DFT results

r2SCAN+rVV10 gives RuMo2Te4 (P1) a volume of the unit cell of 353.2 Å³ and a number of formula units Z of 2. r2SCAN gives Na<sub>3</sub>Sn<sub>2</sub> (R-3m, No. 166) a volume of the conventional unit cell (hexagonal axes) of 861.6 Å³ and a number of atoms in the cell of 30. MS0 predicts that Cd6TiO8 (Fm-3m) has a conventional cell volume of 821.9 Å³ and a number of formula units Z of 4. PET-OMat-S (machine-learned potential) gives AlGaScZn<sub>2</sub> (Imm2, No. 44) a unit cell volume of 174.4 Å³, a number of formula units Z of 2 and a volume per atom of 17.44 Å³. r2SCAN gives CdHg<sub>5</sub>S<sub>4</sub>Te<sub>2</sub> (P3m1, No. 156) a volume of the conventional unit cell of 346.8 Å³ and a number of atoms in the cell of 12. r2SCAN gives AuBiO<sub>4</sub>Rb<sub>2</sub> (P-1, No. 2) a cell volume V (16 atoms) of 350.7 Å³. r2SCAN+D3(BJ) predicts that GaInMgO<sub>4</sub> (R3m, No. 160) has a conventional cell volume (hexagonal axes) of 241.7 Å³ and a number of formula units Z of 3. r2SCAN+rVV10 gives F<sub>2</sub>LaO<sub>4</sub>Re (P2<sub>1</sub>/c, No. 14) a cell volume V of 438.1 Å³ and a number of formula units Z of 4.